DFT (r2SCAN) predicts that SrPdSi [P2_13] has an energy above hull of 0.0 meV/atom, a cohesive energy of 4.33 eV/atom, a states at Fermi level of 0.20 per eV per atom, an unenhanced Sommerfeld coefficient of 1.41 mJ/(mol K²) and a density of 5.31 g/cm³.
DFT (r2SCAN) gives La3ThN4 [Cmmm] an energy above hull of 7 meV/atom, a cohesive energy of 6.24 eV/atom, a states at Fermi level of 0.20 per eV per atom, an unenhanced Sommerfeld coefficient of 3.84 mJ/(mol K²), a density of 8.02 g/cm³ and a formation energy with spin-orbit coupling of -1.629 eV/atom.
DFT (r2SCAN) predicts that Y4GaGeN [Cmcm] has an energy above hull of 69 meV/atom, a cohesive energy of 5.07 eV/atom, a states at Fermi level of 0.12 per eV per atom, an unenhanced Sommerfeld coefficient of 1.96 mJ/(mol K²) and a density of 5.25 g/cm³.
DFT (r2SCAN) predicts that NiRh3Pt4 [C2/m] has an energy above hull of 43 meV/atom, a cohesive energy of 5.48 eV/atom, a states at Fermi level of 1.32 per eV per atom, an unenhanced Sommerfeld coefficient of 24.96 mJ/(mol K²), a density of 16.68 g/cm³ and a formation energy with spin-orbit coupling of -0.023 eV/atom.
DFT (r2SCAN) predicts that MgPd5Cu4 [P4/mmm] has an energy above hull of 16 meV/atom, a cohesive energy of 4.04 eV/atom, a states at Fermi level of 0.26 per eV per atom, an unenhanced Sommerfeld coefficient of 6.1 mJ/(mol K²) and a density of 9.87 g/cm³.
r2SCAN+rVV10 gives BaIn3Bi2 [C2/m] an energy above hull of 60 meV/atom, a cohesive energy of 2.93 eV/atom, a states at Fermi level of 0.40 per eV per atom, an unenhanced Sommerfeld coefficient of 5.70 mJ/(mol K²), a density of 7.72 g/cm³ and a formation energy with spin-orbit coupling of -0.383 eV/atom.
DFT (r2SCAN) gives HfNiIrSn [F-43m] an energy above hull of 125 meV/atom, a cohesive energy of 5.90 eV/atom, a states at Fermi level of 0.62 per eV per atom, an unenhanced Sommerfeld coefficient of 5.88 mJ/(mol K²), a density of 13.96 g/cm³ and a formation energy with spin-orbit coupling of -0.546 eV/atom.
DFT (r2SCAN) gives AgZn8Ga5 [I-4] an energy above hull of 92 meV/atom, a cohesive energy of 1.98 eV/atom, a states at Fermi level of 0.27 per eV per atom, an unenhanced Sommerfeld coefficient of 8.7 mJ/(mol K²) and a density of 6.87 g/cm³.